Calculated properties

Formula  Space group  Theory  Total spin moment [μB/formula unit]
NaLi3TiO4  I4/m  r2SCAN+rVV10  0.00